DFT results

* La3Ni4Zn7 intermetallic in C2/m, monoclinic: DFT-r2SCAN reflectance (450 nm) 58 %, reflectance (550 nm) 59 %, reflectance (633 nm) 62 %, reflectance (650 nm) 62 %
* Sr3Cu2In9 intermetallic in Immm, orthorhombic: DFT-r2SCAN reflectance (450 nm) 65 %, reflectance (550 nm) 62 %, reflectance (633 nm) 61 %, reflectance (650 nm) 61 %
* ScMo6S8 (scandium molybdenum sulfide) in R-3, rhombohedral: DFT-r2SCAN reflectance (450 nm) 41 %, reflectance (550 nm) 43 %, reflectance (633 nm) 45 %, reflectance (650 nm) 44 %
* Sc4Pt3Al16 intermetallic in P4/mmm, tetragonal: DFT-r2SCAN reflectance (450 nm) 55 %, reflectance (550 nm) 57 %, reflectance (633 nm) 56 %, reflectance (650 nm) 57 %
* Na3PoS2 in Ibam, orthorhombic: r²SCAN+rVV10 reflectance (450 nm) 24 %, reflectance (550 nm) 29 %, reflectance (633 nm) 23 %, reflectance (650 nm) 22 %
* Ti2Pd9Au in P4/mmm: DFT-r2SCAN reflectance (450 nm) 63 %, reflectance (550 nm) 65 %, reflectance (633 nm) 66 %, reflectance (650 nm) 66 %
* RhIrPd in Pmmn: DFT-r2SCAN reflectance (450 nm) 76 %, reflectance (550 nm) 80 %, reflectance (633 nm) 81 %, reflectance (650 nm) 81 %
* Y3Ni4In7 intermetallic in C2/m, monoclinic: DFT-r2SCAN reflectance (450 nm) 46 %, reflectance (550 nm) 50 %, reflectance (633 nm) 61 %, reflectance (650 nm) 62 %